First-principles data

Crystal; Symmetry; Functional; Remark; Result
I2PdS6; P-1, #2; r2SCAN+rVV10; -; "energy above the hull (EAH) 49 meV per atom; atomisation energy per atom 2.93 eV atom⁻¹; crystal density 3.95 g/cc; formation energy per atom including spin-orbit coupling -0.062 eV atom⁻¹"
Ba6Sr8Ca; R-3; r2SCAN; -; "energy above the hull (EAH) 29 meV per atom; atomisation energy per atom 1.90 eV atom⁻¹; crystal density 2.86 g/cc"
Cl6GaIn2Np; R3, #146; r2SCAN+rVV10; -; "energy above the hull (EAH) 124 meV per atom; atomisation energy per atom 3.60 eV atom⁻¹; crystal density 4.21 g/cc; formation energy per atom including spin-orbit coupling -1.466 eV atom⁻¹"
MgO7P2Sn; P-1, #2; r2SCAN; -; "energy above the hull (EAH) 53 meV per atom; atomisation energy per atom 5.24 eV atom⁻¹; crystal density 3.89 g/cc; formation energy per atom including spin-orbit coupling -2.361 eV atom⁻¹"
HgV2O6; Pbca; r2SCAN; -; "energy above the hull (EAH) 0.0 meV per atom; atomisation energy per atom 5.04 eV atom⁻¹; crystal density 6.26 g/cc; formation energy per atom including spin-orbit coupling -2.050 eV atom⁻¹"
ErF6Rb3; Fm-3m, #225; r2SCAN; 4f levels left out; "energy above the hull (EAH) 57 meV per atom; crystal density 4.15 g/cc"
As2Ba2OSr2; I4/mmm, #139; r2SCAN+rVV10; -; "energy above the hull (EAH) 0.0 meV per atom; atomisation energy per atom 4.39 eV atom⁻¹; crystal density 4.99 g/cc"
Cd2MnO8P2; P-1, #2; r2SCAN+U; -; "energy above the hull (EAH) 21 meV per atom; crystal density 4.67 g/cc"
RbSeO3F; Pnma; r2SCAN; -; "energy above the hull (EAH) 0.0 meV per atom; atomisation energy per atom 3.54 eV atom⁻¹; crystal density 3.61 g/cc"
Bi2Br8CsCu; P-1, #2; r2SCAN+rVV10; -; "energy above the hull (EAH) 87 meV per atom; atomisation energy per atom 2.71 eV atom⁻¹; crystal density 4.73 g/cc; formation energy per atom including spin-orbit coupling -0.829 eV atom⁻¹"
Cl8Fe3Li; C2/m, #12; r2SCAN+U+rVV10; -; "energy above the hull (EAH) 0.0 meV per atom; crystal density 2.98 g/cc"
KScPuCl6; P-31c; r2SCAN+rVV10; -; "energy above the hull (EAH) 41 meV per atom; atomisation energy per atom 4.26 eV atom⁻¹; crystal density 3.35 g/cc; formation energy per atom including spin-orbit coupling -2.375 eV atom⁻¹"